Calculations on TiMn2B (Cmcm) with GGA-PBEsol yield a net spin moment of 0.11 Bohr magnetons per atom.

Calculations on Tl10Se4S (P4/n) with HSE06+D3 yield a net spin moment of 0.00 Bohr magnetons per atom.

Calculations on Eu2In (Pnma) with r²SCAN yield a net spin moment of 0.00 Bohr magnetons per atom. Experimentally, it has a saturation moment per atom of 4.8 μB (Co2Si type, 5 K).

With r2SCAN+rVV10, we obtain for hexagonal rubidium magnesium iodide (P6_3/mmc) a net spin moment of 0.00 Bohr magnetons per atom.

With r²SCAN, we obtain for monoclinic Li2Sc2NpS6 (C2/m) a net spin moment of 0.00 Bohr magnetons per atom.

With r²SCAN, we obtain for tetragonal SrAg2SiS4 (I-42m) a net spin moment of 0.00 Bohr magnetons per atom.

Calculations on Zr5Sb3O (P63/mcm) with r²SCAN yield a net spin moment of 0.00 Bohr magnetons per atom.

With r2SCAN+rVV10, we obtain for triclinic AuSb7Te16F48 (P1) a net spin moment of 0.00 Bohr magnetons per atom.

With r2SCAN+rVV10, we obtain for rock salt europium telluride (Fm-3m) a net spin moment of 3.50 Bohr magnetons per atom.

Calculations on hexagonal Cs2Co3S4 (P6_3/mmc) with r²SCAN yield a net spin moment of 0.00 Bohr magnetons per atom.

Calculations on Sc3Zr3FeTe2 (P-62m) with r²SCAN yield a net spin moment of 0.00 Bohr magnetons per atom.

Calculations on trigonal NiTi (P31m) (-2% uniaxial strain along [0001]) with r²SCAN yield a net spin moment of 0.20 Bohr magnetons per atom.

With SCAN, we obtain for trigonal HfMnCrO6 (P312) a net spin moment of 0.56 Bohr magnetons per atom.

With r2SCAN+rVV10, we obtain for trigonal ZnIn2Sb2Te (P3m1) a net spin moment of 0.00 Bohr magnetons per atom.

Calculations on spinel tricobalt tetrasulfide with r²SCAN yield a net spin moment of 0.00 Bohr magnetons per atom.

With r²SCAN, we obtain for CsV4C4 (Cmmm) (remark: the magnetic order is undecided) a net spin moment of 0.14 Bohr magnetons per atom.

With r²SCAN, we obtain for orthorhombic NaTa3O8 (Ibam) a net spin moment of 0.00 Bohr magnetons per atom.

Calculations on monoclinic ScCr6GaGe5 (Pm) with r²SCAN yield a net spin moment of 0.00 Bohr magnetons per atom.

With r²SCAN, we obtain for LiEuPd2As2 (P-3m1) a net spin moment of 0.00 Bohr magnetons per atom.

With HSE, we obtain for MnGa4As4Se (R3m) a net spin moment of 0.00 Bohr magnetons per atom.

With r²SCAN, we obtain for monoclinic Ca2N2At (C2/c) a net spin moment of 0.00 Bohr magnetons per atom.

Calculations on monoclinic Na2Ca3PuO6 (C2/m) with r²SCAN yield a net spin moment of 0.00 Bohr magnetons per atom.

With r2SCAN+D4, we obtain for EuF3 (Pnma) a net spin moment of 1.50 Bohr magnetons per atom.

Calculations on orthorhombic VWO5 (Amm2) with SCAN yield a net spin moment of 0.13 Bohr magnetons per atom.